Computed values

r²SCAN predicts that GaAg2LaGe in P4/nmm has a Ge 4p projected DOS at the Fermi level (states/eV per Ge atom) of 0.41.

r²SCAN predicts that Ga2La5Te in I4/mcm has a La 5d projected DOS at the Fermi level (states/eV per La atom) of 1.08, a La 4f projected DOS at the Fermi level (states/eV per La atom) of 0.11, a Ga 4s projected DOS at the Fermi level (states/eV per Ga atom) of 0.020, a Ga 4p projected DOS at the Fermi level (states/eV per Ga atom) of 0.28, a Te 5s projected DOS at the Fermi level (states/eV per Te atom) of 0.012 and a Te 5p projected DOS at the Fermi level (states/eV per Te atom) of 0.078.

r²SCAN predicts that Ho5S7 in C2/m has a Ho 5d projected DOS at the Fermi level (states/eV per Ho atom) of 0.22 and a S 3p projected DOS at the Fermi level (states/eV per S atom) of 0.020.

r²SCAN gives RhCo2Mo in Cmcm a Mo 4d projected DOS at the Fermi level (states/eV per Mo atom) of 0.44, a Co 3d projected DOS at the Fermi level (states/eV per Co atom) of 0.50 and a Rh 4d projected DOS at the Fermi level (states/eV per Rh atom) of 0.38.

r²SCAN gives CuRuSc2 in P4/mmm a Sc 3d projected DOS at the Fermi level (states/eV per Sc atom) of 0.50, a Ru 4d projected DOS at the Fermi level (states/eV per Ru atom) of 0.30 and a Cu 3d projected DOS at the Fermi level (states/eV per Cu atom) of 0.12.

r²SCAN predicts that InNi2Sc3 in P4/mmm has a Sc 3d projected DOS at the Fermi level (states/eV per Sc atom) of 0.59, a Ni 3d projected DOS at the Fermi level (states/eV per Ni atom) of 0.46, an In 5s projected DOS at the Fermi level (states/eV per In atom) of 0.031 and an In 5p projected DOS at the Fermi level (states/eV per In atom) of 0.32.

r²SCAN predicts that ScNiZn4 in C2/m has a Sc 3d projected DOS at the Fermi level (states/eV per Sc atom) of 0.81, a Ni 3d projected DOS at the Fermi level (states/eV per Ni atom) of 0.38 and a Zn 3d projected DOS at the Fermi level (states/eV per Zn atom) of 0.008.

r²SCAN gives Ni6TaHf in P-6m2 a Hf 5d projected DOS at the Fermi level (states/eV per Hf atom) of 0.26, a Ta 5d projected DOS at the Fermi level (states/eV per Ta atom) of 0.55 and a Ni 3d projected DOS at the Fermi level (states/eV per Ni atom) of 0.30.

r2SCAN+rVV10 gives NpTe2 in P4/nmm a Np 6d projected DOS at the Fermi level (states/eV per Np atom) of 0.081, a Np 5f projected DOS at the Fermi level (states/eV per Np atom) of 0.14, a Te 5s projected DOS at the Fermi level (states/eV per Te atom) of 0.009 and a Te 5p projected DOS at the Fermi level (states/eV per Te atom) of 0.17.

r²SCAN gives Sc3Au4Si4 in Immm a Sc 3d projected DOS at the Fermi level (states/eV per Sc atom) of 0.46, an Au 5d projected DOS at the Fermi level (states/eV per Au atom) of 0.064 and a Si 3p projected DOS at the Fermi level (states/eV per Si atom) of 0.13.

r²SCAN predicts that TiZr4Hf2 in C2/m has a Hf 5d projected DOS at the Fermi level (states/eV per Hf atom) of 1.11, a Zr 4d projected DOS at the Fermi level (states/eV per Zr atom) of 1.12 and a Ti 3d projected DOS at the Fermi level (states/eV per Ti atom) of 1.42.

r²SCAN gives Sc4GeC2Sb in P-6m2 a Sc 3d projected DOS at the Fermi level (states/eV per Sc atom) of 0.40, a Ge 4s projected DOS at the Fermi level (states/eV per Ge atom) of 0.017, a Ge 4p projected DOS at the Fermi level (states/eV per Ge atom) of 0.34, a C 2p projected DOS at the Fermi level (states/eV per C atom) of 0.015, a Sb 5s projected DOS at the Fermi level (states/eV per Sb atom) of 0.014 and a Sb 5p projected DOS at the Fermi level (states/eV per Sb atom) of 0.31.

r²SCAN predicts that Ca2NiCu3Ga4 in P-4m2 has a Ca 3d projected DOS at the Fermi level (states/eV per Ca atom) of 0.41, a Ni 3d projected DOS at the Fermi level (states/eV per Ni atom) of 0.65, a Cu 3d projected DOS at the Fermi level (states/eV per Cu atom) of 0.11, a Ga 4s projected DOS at the Fermi level (states/eV per Ga atom) of 0.049 and a Ga 4p projected DOS at the Fermi level (states/eV per Ga atom) of 0.53.

r²SCAN predicts that Al2RuCo in P4/mmm has a Co 3d projected DOS at the Fermi level (states/eV per Co atom) of 0.73, a Ru 4d projected DOS at the Fermi level (states/eV per Ru atom) of 0.47 and an Al 3p projected DOS at the Fermi level (states/eV per Al atom) of 0.14.

r²SCAN gives FeB-type TiSi in Pnma a Ti 3d projected DOS at the Fermi level (states/eV per Ti atom) of 0.41 and a Si 3p projected DOS at the Fermi level (states/eV per Si atom) of 0.042.

r²SCAN predicts that Cu2Pt5Ni2 in C2/m has a Ni 3d projected DOS at the Fermi level (states/eV per Ni atom) of 1.71, a Pt 5d projected DOS at the Fermi level (states/eV per Pt atom) of 0.92 and a Cu 3d projected DOS at the Fermi level (states/eV per Cu atom) of 0.30.

r²SCAN gives Ta3Ga in I-4 a Ta 5d projected DOS at the Fermi level (states/eV per Ta atom) of 0.82, a Ga 4s projected DOS at the Fermi level (states/eV per Ga atom) of 0.025 and a Ga 4p projected DOS at the Fermi level (states/eV per Ga atom) of 0.15.

r²SCAN predicts that Zn4Cu2La in I4/mmm has a La 5d projected DOS at the Fermi level (states/eV per La atom) of 0.64, a La 4f projected DOS at the Fermi level (states/eV per La atom) of 0.11, a Cu 3d projected DOS at the Fermi level (states/eV per Cu atom) of 0.085 and a Zn 3d projected DOS at the Fermi level (states/eV per Zn atom) of 0.007.

r²SCAN gives Al12V in Im-3 a V 3d projected DOS at the Fermi level (states/eV per V atom) of 1.32 and an Al 3p projected DOS at the Fermi level (states/eV per Al atom) of 0.26.

r2SCAN+rVV10 gives VNp2Tl3Se6 in C2/m a Tl 6s projected DOS at the Fermi level (states/eV per Tl atom) of 0.005, a Tl 6p projected DOS at the Fermi level (states/eV per Tl atom) of 0.014, a Np 6d projected DOS at the Fermi level (states/eV per Np atom) of 0.039, a Np 5f projected DOS at the Fermi level (states/eV per Np atom) of 0.63, a V 3d projected DOS at the Fermi level (states/eV per V atom) of 0.43 and a Se 4p projected DOS at the Fermi level (states/eV per Se atom) of 0.060.

r²SCAN gives Zn4Pt2Ni in R-3m a Ni 3d projected DOS at the Fermi level (states/eV per Ni atom) of 0.66, a Pt 5d projected DOS at the Fermi level (states/eV per Pt atom) of 0.18 and a Zn 3d projected DOS at the Fermi level (states/eV per Zn atom) of 0.011.

r²SCAN gives Ba2Zn3AlGe4 in P-4m2 a Ba 5d projected DOS at the Fermi level (states/eV per Ba atom) of 0.12, a Zn 3d projected DOS at the Fermi level (states/eV per Zn atom) of 0.008, an Al 3p projected DOS at the Fermi level (states/eV per Al atom) of 0.082, a Ge 4s projected DOS at the Fermi level (states/eV per Ge atom) of 0.028 and a Ge 4p projected DOS at the Fermi level (states/eV per Ge atom) of 0.22.

r²SCAN gives Cr2Sc2C3 in C2/m a Sc 3d projected DOS at the Fermi level (states/eV per Sc atom) of 0.31, a Cr 3d projected DOS at the Fermi level (states/eV per Cr atom) of 0.82 and a C 2p projected DOS at the Fermi level (states/eV per C atom) of 0.095.

r²SCAN predicts that Ir9Ta2Zr in P4/mmm has a Zr 4d projected DOS at the Fermi level (states/eV per Zr atom) of 0.13, a Ta 5d projected DOS at the Fermi level (states/eV per Ta atom) of 0.15 and an Ir 5d projected DOS at the Fermi level (states/eV per Ir atom) of 0.41.

r²SCAN predicts that InZn2Pd2 in P4/mbm has a Pd 4d projected DOS at the Fermi level (states/eV per Pd atom) of 0.20, a Zn 3d projected DOS at the Fermi level (states/eV per Zn atom) of 0.007, an In 5s projected DOS at the Fermi level (states/eV per In atom) of 0.089 and an In 5p projected DOS at the Fermi level (states/eV per In atom) of 0.48.

r²SCAN gives Al2Cu2PdRhTi2 in P-4m2 a Ti 3d projected DOS at the Fermi level (states/eV per Ti atom) of 1.45, a Rh 4d projected DOS at the Fermi level (states/eV per Rh atom) of 0.44, a Pd 4d projected DOS at the Fermi level (states/eV per Pd atom) of 0.18, a Cu 3d projected DOS at the Fermi level (states/eV per Cu atom) of 0.26 and an Al 3p projected DOS at the Fermi level (states/eV per Al atom) of 0.36.

r²SCAN predicts that Ag2ZnGa in P4/mmm has an Ag 4d projected DOS at the Fermi level (states/eV per Ag atom) of 0.039, a Zn 3d projected DOS at the Fermi level (states/eV per Zn atom) of 0.004, a Ga 4s projected DOS at the Fermi level (states/eV per Ga atom) of 0.13 and a Ga 4p projected DOS at the Fermi level (states/eV per Ga atom) of 0.33.

r²SCAN gives Y2Co3AlGe4 in P-4m2 an Y 4d projected DOS at the Fermi level (states/eV per Y atom) of 0.41, a Co 3d projected DOS at the Fermi level (states/eV per Co atom) of 0.83, an Al 3p projected DOS at the Fermi level (states/eV per Al atom) of 0.13, a Ge 4s projected DOS at the Fermi level (states/eV per Ge atom) of 0.020 and a Ge 4p projected DOS at the Fermi level (states/eV per Ge atom) of 0.20.

r²SCAN predicts that Mo4Nb5Hf in P4/mmm has a Hf 5d projected DOS at the Fermi level (states/eV per Hf atom) of 1.13, a Nb 4d projected DOS at the Fermi level (states/eV per Nb atom) of 0.78 and a Mo 4d projected DOS at the Fermi level (states/eV per Mo atom) of 0.73.

r²SCAN predicts that Ga5CoSr in P4/mmm has a Sr 4d projected DOS at the Fermi level (states/eV per Sr atom) of 0.34, a Co 3d projected DOS at the Fermi level (states/eV per Co atom) of 0.66, a Ga 4s projected DOS at the Fermi level (states/eV per Ga atom) of 0.034 and a Ga 4p projected DOS at the Fermi level (states/eV per Ga atom) of 0.22.

r²SCAN gives Ir4Ag2B3 in Amm2 an Ir 5d projected DOS at the Fermi level (states/eV per Ir atom) of 0.45, an Ag 4d projected DOS at the Fermi level (states/eV per Ag atom) of 0.053 and a B 2p projected DOS at the Fermi level (states/eV per B atom) of 0.12.

r²SCAN predicts that Sr2Ru12P7 in P-6 has a Sr 4d projected DOS at the Fermi level (states/eV per Sr atom) of 0.30, a Ru 4d projected DOS at the Fermi level (states/eV per Ru atom) of 0.69 and a P 3p projected DOS at the Fermi level (states/eV per P atom) of 0.12.